When Ta2MoS4Se2 (space group P3m1) is calculated with rev-vdW-DF2, the unit cell volume is 182.5 Å³ and the number of formula units Z is 1. We ran r²SCAN on VS (space group P63/mmc) and found that its unit cell volume is 62.76 Å³ and its number of formula units Z is 2. We ran r²SCAN+rVV10 on LiBaTmCl6 (space group P-31c) and found that its unit cell volume is 507.1 Å³ and its number of formula units Z is 2. When Ba3Ni2O6 (space group I4/mmm) is calculated with r²SCAN, the unit cell volume (Z = 2) is 328.5 Å³. We ran CHGNet 0.3.0 (machine-learned potential) on PdNi2In (space group P4/mmm) and found that its unit cell volume is 57.43 Å³ and its number of atoms in the cell is 4. We ran r²SCAN on Y4As2Te3 (space group P-6m2) and found that its unit cell volume (Z = 1) is 285.8 Å³ and its volume per atom is 31.76 Å³. When MnPO4 (space group C2/c) is calculated with r²SCAN, the unit cell volume (Z = 4) is 263.8 Å³. We ran r²SCAN+U on LiVSiO4 (space group Pnma) and found that its unit cell volume is 277.5 Å³, its number of formula units Z is 4 and its volume per atom is 9.910 Å³. We ran OFR2 on bcc Au and found that its unit cell volume is 34.48 Å³ and its number of atoms in the cell is 2. We ran r²SCANh on CeSc(BH4)6 (space group Fm-3) and found that its unit cell volume (128 atoms) is 1317 Å³. When LaMoN2 (space group P4/mmm) is calculated with GGA-PBEsol, the unit cell volume (4 atoms) is 55.77 Å³ and the volume per atom is 13.94 Å³. We ran GGA-PBEsol on TiTlAlAs2 (space group P-4m2) and found that its unit cell volume (Z = 1) is 123.1 Å³. We ran r²SCAN on m-Ni4B3 and found that its unit cell volume is 233.5 Å³, its number of formula units Z is 4 and its volume per atom is 8.340 Å³. When MgPd2Cu (space group Fm-3m) is calculated with r²SCAN+D3(BJ)-ATM, the unit cell volume (16 atoms) is 225.2 Å³. When h-BN (space group P63/mmc) is calculated with rVV10, the unit cell volume (4 atoms) is 36.61 Å³ and the volume per atom is 9.152 Å³. We ran r²SCAN on BaSr3In4P4 (space group I4mm) and found that its unit cell volume is 723.5 Å³, its number of formula units Z is 2 and its volume per atom is 30.15 Å³. When NbO2 (space group R3m) is calculated with optPBE-vdW, the unit cell volume (hexagonal axes) is 115.1 Å³ and the number of atoms in the cell is 9. When HfZr3Ti2N6 (space group P-3m1) is calculated with SevenNet-l3i5 (machine-learned potential), the unit cell volume is 135.6 Å³, the number of atoms in the cell is 12 and the volume per atom is 11.30 Å³. When D022 TiAl3 is calculated with r²SCAN, the unit cell volume is 124.9 Å³, the number of formula units Z is 2 and the volume per atom is 15.62 Å³. When NdNi2Si2 (space group I4/mmm) is calculated with r²SCAN, the unit cell volume (Z = 2) is 156.1 Å³ and the volume per atom is 15.61 Å³. We ran AM05 on RhSn (space group P63/mmc) and found that its unit cell volume (Z = 2) is 74.44 Å³. We ran PET-MAD-S 1.6 (machine-learned potential) on TlInS (space group Cmcm) and found that its unit cell volume (Z = 4) is 332.4 Å³ and its volume per atom is 27.70 Å³. When HfNbC (space group Cm) is calculated with HSE, the unit cell volume is 270.3 Å³, the number of formula units Z is 6 and the volume per atom is 15.02 Å³. When Co2NiMn (space group I4/mmm) is calculated with GGA-PBE, the unit cell volume is 91.32 Å³ and the number of formula units Z is 2. We ran PET-OMAD-S (machine-learned potential) on Ti3V2C5 (space group C2/m) and found that its unit cell volume (20 atoms) is 187.7 Å³. When KCaBr3 (space group Cmcm) is calculated with WC, the unit cell volume (Z = 4) is 632.9 Å³. We ran GGA-PBEsol on Pb4SSe2Te (space group I-42m) and found that its unit cell volume is 631.4 Å³ and its number of atoms in the cell is 16. When double perovskite Ba2NiWO6 is calculated with BEEF-vdW, the unit cell volume (40 atoms) is 545.6 Å³. We ran GGA-PBEsol on Lu3InS6 (space group R-3) and found that its unit cell volume (hexagonal axes, Z = 6) is 1397 Å³. We ran r²SCAN+rVV10 on PbSn (space group F-43m) and found that its unit cell volume is 303.2 Å³, its number of formula units Z is 4 and its volume per atom is 37.90 Å³. When Ir4Sb3AsSe4 (space group R3) is calculated with r²SCAN, the unit cell volume (hexagonal axes) is 704.8 Å³ and the number of formula units Z is 3. When FeSe2 (space group C2/m) is calculated with GAM, the unit cell volume (Z = 6) is 322.2 Å³ and the volume per atom is 17.90 Å³.